Calculated properties

Cs3As (space group P63/mmc) was studied in WC, where its unit cell volume equals 334.3 Å³ and its number of atoms in the cell equals 8.
Within DFT (PBEsol), In4PBi2Sb (space group I-4) is found to have a unit cell volume of 535.7 Å³ and a number of formula units Z of 2.
Within GFN1-xTB (tight binding), SnSi4CGe4 (space group R3m) is found to have a cell volume (hexagonal axes, 30 atoms) of 633.8 Å³.
Within DFT (r2SCAN), Na5Cd12In12 (space group P-6m2) is found to have a volume of the unit cell of 784.2 Å³ and a number of formula units Z of 1.
Within DFT (r2SCAN), VCoSi (space group F-43m) is found to have a volume of the conventional unit cell (Z = 4) of 155.8 Å³ and a volume per atom of 12.98 Å³.
Within PET-OMAD-S (machine-learned potential), chalcostibite-type CuSbSe2 is found to have a conventional cell volume of 368.7 Å³, a number of atoms in the cell of 16 and a volume per atom of 23.04 Å³.
RbYHf2O6 (space group P21/m) was studied in r²SCAN+rVV10, where its unit cell volume equals 530.0 Å³, its number of formula units Z equals 4 and its volume per atom equals 13.25 Å³.
Within MACE-MPA-0 (machine-learned potential), LaTaN2O (space group Ima2) is found to have a cell volume of 269.0 Å³ and a number of atoms in the cell of 20.
Within DFT (PBEsol), Sc2MoAlGa2 (space group C2/m) is found to have a volume of the conventional unit cell of 207.6 Å³, a number of formula units Z of 2 and a volume per atom of 17.30 Å³.
Cd3SSeTe (space group P3m1) was studied in SevenNet-0 (machine-learned potential), where its unit cell volume equals 184.1 Å³, its number of atoms in the cell equals 6 and its volume per atom equals 30.68 Å³.
Within SCAN, SrMgPt2Sn (space group I-4m2) is found to have a unit-cell volume of 216.0 Å³, a number of atoms in the cell of 10 and a volume per atom of 21.60 Å³.
TaV2C2 (space group Immm) was studied in rVV10, where its conventional cell volume (Z = 2) equals 116.2 Å³.
Within DFT (PBEsol), Sc2GaZr3N6 (space group C2/m) is found to have a conventional cell volume (24 atoms) of 271.4 Å³.
Within DFT (r2SCAN), Sr4Sn11ReO16 (space group P1) is found to have a volume of the unit cell of 592.3 Å³ and a number of atoms in the cell of 32.
Within PET-OMat-S (machine-learned potential), CoPdNi (space group P3m1) is found to have a volume of the conventional unit cell of 37.59 Å³, a number of atoms in the cell of 3 and a volume per atom of 12.53 Å³.
Within DFT (PBEsol), RbCu2Te2 (space group I4/mmm) is found to have a unit cell volume (10 atoms) of 258.5 Å³.